Calculated properties

Zr2HfSc (R3m, No. 160) | r²SCAN | average Bader volume per Sc atom: 16.5 Å³ | average Bader volume per Hf atom: 23.1 Å³ | average Bader volume per Zr atom: 26.7 Å³
Ni17LaCa (R3m, No. 160) | r²SCAN | average Bader volume per Ca atom: 12.2 Å³ | average Bader volume per La atom: 18.8 Å³ | average Bader volume per Ni atom: 12.2 Å³
Ni6CoW2 (C2/m, No. 12) | r²SCAN | average Bader volume per W atom: 13.5 Å³ | average Bader volume per Co atom: 10.7 Å³ | average Bader volume per Ni atom: 11.1 Å³
NASICON NaSn2P3O12 (R-3c, No. 167) | r²SCAN | average Bader volume per Na atom: 9.4 Å³ | average Bader volume per Sn atom: 9.3 Å³ | average Bader volume per P atom: 2.7 Å³ | average Bader volume per O atom: 16.7 Å³
Al2NbTi (P4/mmm, No. 123) | r²SCAN | average Bader volume per Ti atom: 11.6 Å³ | average Bader volume per Nb atom: 20.1 Å³ | average Bader volume per Al atom: 16.7 Å³
Sc(Se2O6)(SeO3) (Cc) | r²SCAN | average Bader volume per Sc atom: 8.4 Å³ | average Bader volume per Se atom: 12.7 Å³ | average Bader volume per O atom: 16.4 Å³
DyAl3(BO3)4 (R32) | r²SCAN | average Bader volume per Dy atom: 13.3 Å³ | average Bader volume per Al atom: 3.2 Å³ | average Bader volume per B atom: 1.4 Å³ | average Bader volume per O atom: 12.6 Å³
V2ZrBaO8 (P-3m1, No. 164) | r²SCAN | average Bader volume per Ba atom: 25.0 Å³ | average Bader volume per Zr atom: 10.2 Å³ | average Bader volume per V atom: 7.7 Å³ | average Bader volume per O atom: 17.8 Å³
Ag6S2F3 (P-1, No. 2) | r²SCAN | average Bader volume per Ag atom: 18.3 Å³ | average Bader volume per S atom: 19.9 Å³ | average Bader volume per F atom: 13.3 Å³
YPTeSe3 (P-1) | r²SCAN+rVV10 | average Bader volume per Y atom: 15.9 Å³ | average Bader volume per P atom: 15.6 Å³ | average Bader volume per Te atom: 38.3 Å³ | average Bader volume per Se atom: 31.9 Å³
Pt4La2P3 (I-4m2, No. 119) | r²SCAN | average Bader volume per La atom: 19.7 Å³ | average Bader volume per Pt atom: 21.2 Å³ | average Bader volume per P atom: 15.2 Å³
In3PdSr2 (Cm, No. 8) | r²SCAN | average Bader volume per Sr atom: 20.9 Å³ | average Bader volume per Pd atom: 29.6 Å³ | average Bader volume per In atom: 31.6 Å³
Pd4RhCa5 (P4/mmm, No. 123) | r²SCAN | average Bader volume per Ca atom: 13.3 Å³ | average Bader volume per Rh atom: 28.3 Å³ | average Bader volume per Pd atom: 28.9 Å³
Y3O3S (R-3, No. 148) | r²SCAN | average Bader volume per Y atom: 14.7 Å³ | average Bader volume per O atom: 14.8 Å³ | average Bader volume per S atom: 27.6 Å³
Co3P4O14 (P21/c, No. 14) | r²SCAN+U | average Bader volume per Co atom: 8.4 Å³ | average Bader volume per P atom: 2.8 Å³ | average Bader volume per O atom: 14.4 Å³
PbHgNa2 (F-43m, No. 216) | r²SCAN | average Bader volume per Na atom: 10.4 Å³ | average Bader volume per Hg atom: 37.5 Å³ | average Bader volume per Pb atom: 41.5 Å³
CeBaLiTe3 (Cmcm, No. 63) | r²SCAN+rVV10 | average Bader volume per Li atom: 3.9 Å³ | average Bader volume per Ba atom: 29.4 Å³ | average Bader volume per Ce atom: 22.6 Å³ | average Bader volume per Te atom: 49.2 Å³
Na4GeS4 (P-421c) | r²SCAN | average Bader volume per Na atom: 10.1 Å³ | average Bader volume per Ge atom: 13.0 Å³ | average Bader volume per S atom: 37.5 Å³
Bi2ZnSr (I4/mmm, No. 139) | r²SCAN+rVV10 | average Bader volume per Sr atom: 20.6 Å³ | average Bader volume per Zn atom: 18.6 Å³ | average Bader volume per Bi atom: 38.9 Å³
Pt2CoNb (Pmmn, No. 59) | r²SCAN | average Bader volume per Nb atom: 11.9 Å³ | average Bader volume per Co atom: 11.0 Å³ | average Bader volume per Pt atom: 18.0 Å³
Fe8MoW3 (P3m1, No. 156) | r²SCAN | average Bader volume per W atom: 16.5 Å³ | average Bader volume per Mo atom: 15.2 Å³ | average Bader volume per Fe atom: 11.3 Å³
C28H20Cl6FeN4 (P-1, No. 2) | r²SCAN+rVV10 | average Bader volume per N atom: 15.1 Å³ | average Bader volume per H atom: 6.2 Å³ | average Bader volume per Fe atom: 10.2 Å³ | average Bader volume per C atom: 9.9 Å³ | average Bader volume per Cl atom: 30.6 Å³
C21H15BrOS (P-1, No. 2) | r²SCAN+rVV10 | average Bader volume per C atom: 10.7 Å³ | average Bader volume per H atom: 6.5 Å³ | average Bader volume per O atom: 13.9 Å³ | average Bader volume per S atom: 26.2 Å³ | average Bader volume per Br atom: 37.7 Å³
Mn5Ru6Ge (Cmmm) | r²SCAN | average Bader volume per Mn atom: 10.0 Å³ | average Bader volume per Ru atom: 16.4 Å³ | average Bader volume per Ge atom: 12.7 Å³